compound, symmetry, case, theory, remark, result
tetragonal PrOBr (praseodymium oxybromide), "P4/nmm, #129", substitutional S impurity at the Br site (S_Br), r2SCAN+rVV10 with HSE06 band edges, 4f levels left out, (2+/3+) level's depth below the conduction band minimum 5.42 eV; (+/2+) level relative to the valence band maximum 0.84 eV; (+/2+) level's depth below the conduction band minimum 4.69 eV; (0/+) level relative to the valence band maximum 1.36 eV; (0/+) level's depth below the conduction band minimum 4.16 eV
CaIn2O4, Fd-3m, interstitial O, r2SCAN with HSE06 band edges, -, (+/2+) level's depth below the conduction band minimum 3.42 eV; (0/+) level relative to the valence band maximum 0.90 eV; (0/+) level's depth below the conduction band minimum 2.67 eV; (-/0) level relative to the valence band maximum 2.82 eV; (-/0) level's depth below the conduction band minimum 0.74 eV
Ba3(BO3)As, P63/mmc, N on O's site, r2SCAN with HSE06 band edges, further charges may be stable, (-/0) level's depth below the conduction band minimum 1.66 eV
trigonal CdZnTe2, "P3m1, #156", substitutional Al impurity at the Zn site (Al_Zn), r2SCAN+rVV10 with HSE06 band edges, -, (0/+) level's depth below the conduction band minimum 0.02 eV
ordered inverse spinel zinc orthostannate, "P4_122, #91", substitutional Al impurity at the Sn site (Al_Sn), r2SCAN with HSE06 band edges, -, (0/+) level's depth below the conduction band minimum 2.73 eV; (-/0) level relative to the valence band maximum 1.26 eV; (-/0) level's depth below the conduction band minimum 2.00 eV
M-yttrium tantalate, "C2/c, #15", substitutional Zr impurity at the Y site (Zr_Y), r2SCAN with HSE06 band edges, -, (0/+) level's depth below the conduction band minimum 0.99 eV
Ruddlesden–Popper Sr3Ti2O7, -, substitutional Al impurity at the Ti site (Al_Ti), r2SCAN with HSE06 band edges, -, (0/+) level's depth below the conduction band minimum 2.89 eV; (-/0) level relative to the valence band maximum 0.71 eV; (-/0) level's depth below the conduction band minimum 2.72 eV
3C-silicon carbide, -, interstitial Ag atom (Ag_i), r2SCAN with HSE06 band edges, further charges may be stable, (0/+) level's depth below the conduction band minimum 0.04 eV
orthorhombic RbOH·H2O, "Cmc2_1, #36", substitutional Ca impurity at the Rb site (Ca_Rb), r2SCAN with HSE06 band edges, -, (0/+) level's depth below the conduction band minimum 0.15 eV
cubic Ba2SrSeO6, "Fm-3m, #225", Ba monovacancy (V_Ba), HSE06, -, (+/2+) level's depth below the conduction band minimum 4.03 eV
orthorhombic Ba2VN3, "Cmce, #64", "substitutional K impurity at the Ba site (K_Ba), 8f lattice site located at 0, 0.06, 0.15", r2SCAN with HSE06 band edges, further charges may be stable, (-/0) level's depth below the conduction band minimum 2.17 eV
tetragonal Ba2MgGe2O7, "P-42_1m, #113", substitutional Al impurity at the Ge site (Al_Ge), r2SCAN with HSE06 band edges, -, (0/+) level's depth below the conduction band minimum 4.80 eV; (-/0) level relative to the valence band maximum 1.54 eV; (-/0) level's depth below the conduction band minimum 3.98 eV
wurtzite zinc(II) oxide, -, substitutional Cl impurity at the O site (Cl_O), HSE06, further charges may be stable, (0/+) level's depth below the conduction band minimum 0.03 eV
hexagonal MgNH (magnesium imide), "P6/m, #175", "substitutional Mn impurity at the Mg site (Mn_Mg), on the 6j site with fractional coordinates 0.07, 0.43, 0", r2SCAN with HSE06 band edges, -, (+/2+) level's depth below the conduction band minimum 3.00 eV; (0/+) level relative to the valence band maximum 1.48 eV; (0/+) level's depth below the conduction band minimum 2.03 eV
polar orthorhombic zirconium oxide, -, substitutional Si impurity at the Zr site (Si_Zr), r2SCAN with HSE06 band edges, further charges may be stable, (3+/4+) level's depth below the conduction band minimum 4.81 eV; (2+/3+) level relative to the valence band maximum 0.74 eV; (2+/3+) level's depth below the conduction band minimum 4.76 eV; (0/2+) level relative to the valence band maximum 1.11 eV; (0/2+) level's depth below the conduction band minimum 4.38 eV; (-/0) level relative to the valence band maximum 4.79 eV
orthorhombic CdZn3Se4, "Amm2, #38", "substitutional Al impurity at the Zn site (Al_Zn), on the 4e position, fractional coordinates 0.5, 0.25, 0.25", r2SCAN+rVV10 with HSE06 band edges, -, (0/+) level's depth below the conduction band minimum 0.02 eV
NbS3-I, P-1, interstitial H, HSE06, -, (-/+) level's depth below the conduction band minimum 0.66 eV
orthorhombic zirconium(IV) nitride, -, "substitutional O impurity at the N site (O_N), Wyckoff 4c, x = 0.01, y = 0.25, z = 0.77", r2SCAN with HSE06 band edges, further charges may be stable, (0/+) level's depth below the conduction band minimum 0.01 eV